Calculated properties

When chalcopyrite CuGaTe2 in I-42d is calculated with LDA, the volume of the conventional unit cell is 413.2 Å³ and the number of atoms in the cell is 16.
When triclinic AlGaCdSSe3 in P1 is calculated with TM (remark: doubtful: the cell isn't fully relaxed), the volume of the conventional unit cell (Z = 1) is 171.5 Å³.
We ran GGA-PBE on monoclinic Cd4SeS2Te in Pm and found that its volume of the conventional unit cell (8 atoms) is 235.3 Å³.
We ran r²SCAN on gallium phosphide and found that its volume of the conventional unit cell (8 atoms) is 161.9 Å³.
When monoclinic intermetallic Ba4CuInBi4 in P21/c is calculated with r²SCAN, the volume of the conventional unit cell (Z = 4) is 1549 Å³.
When Ti4CoNiAl5 in Pm is calculated with HSEsol, the volume of the conventional unit cell is 163.8 Å³, the number of atoms in the cell is 11 and the volume per atom is 14.89 Å³.
We ran HSE on monoclinic intermetallic V3Ru2 in C2/m and found that its volume of the conventional unit cell is 130.4 Å³ and its number of atoms in the cell is 10.
We ran MACE-MPA-0 (machine-learned potential) on rhombohedral lithium tantalum niobium sulfide (Li2TaNbS6) in R3 and found that its volume of the conventional unit cell (hexagonal axes, 30 atoms) is 600.1 Å³.
We ran GGA-PBEsol on insizwaite (platinum dibismuthide) and found that its volume of the conventional unit cell (12 atoms) is 303.6 Å³.
We ran r2SCAN+U on KGdCuO3 in Immm and found that its volume of the conventional unit cell is 352.6 Å³ and its number of atoms in the cell is 24.
We ran MACE-MPA-0 (machine-learned potential) on tetragonal intermetallic SrHg3Ga in I4mm and found that its volume of the conventional unit cell (Z = 2) is 270.3 Å³.
When Ag2BiGeO5 in Cc is calculated with r2SCAN+rVV10, the volume of the conventional unit cell is 521.3 Å³, the number of atoms in the cell is 36 and the volume per atom is 14.48 Å³.
We ran PET-OMat-S (machine-learned potential) on rhombohedral silver aluminum silicide (AgAl4Si) in R-3m and found that its volume of the conventional unit cell (hexagonal axes) is 333.1 Å³ and its number of atoms in the cell is 18.
We ran PBE+D3(BJ) on trigonal Cu6TeS2Se3 in P3m1 and found that its volume of the conventional unit cell is 230.8 Å³, its number of formula units Z is 1 and its volume per atom is 19.24 Å³.
When monoclinic Ga2AlMn3Sc6C3 in C2/m is calculated with MACE-MPA-0 (machine-learned potential), the volume of the conventional unit cell is 461.1 Å³ and the number of formula units Z is 2.
We ran optB88-vdW on AgIrCu2Al2 in Fmm2 and found that its volume of the conventional unit cell (24 atoms) is 374.0 Å³ and its volume per atom is 15.58 Å³.
We ran r2SCAN+rVV10 on rhombohedral CdHgTeSe in R3m and found that its volume of the conventional unit cell (hexagonal axes) is 378.8 Å³ and its number of atoms in the cell is 12.
When cubic manganese vanadium oxide (MnV2O4) in Fd-3m is calculated with revTPSS, the volume of the conventional unit cell (Z = 8) is 603.1 Å³.
We ran GGA-PBEsol on Ta2P3 in Pnma and found that its volume of the conventional unit cell is 310.1 Å³ and its number of formula units Z is 4.
We ran GGA-PBEsol on trigonal Zn2Cd4Se5Te in P3m1 and found that its volume of the conventional unit cell is 326.3 Å³ and its number of atoms in the cell is 12.
We ran EAM (force field) on tetragonal intermetallic Zr4AuCu in I422 and found that its volume of the conventional unit cell (Z = 2) is 247.2 Å³ and its volume per atom is 20.60 Å³.
We ran PET-OMat-S+D3(BJ) (machine-learned potential) on Mg3ZnSe2Te2 in R3m and found that its volume of the conventional unit cell (hexagonal axes) is 675.8 Å³, its number of formula units Z is 3 and its volume per atom is 28.16 Å³.
We ran optB88-vdW on trigonal potassium magnesium bismuth iodide (KMgBiI6) in P312 and found that its volume of the conventional unit cell is 373.9 Å³ and its number of formula units Z is 1.
When monoclinic SrSnP2O8 in C2/c is calculated with HSE, the volume of the conventional unit cell is 648.5 Å³ and the number of formula units Z is 4.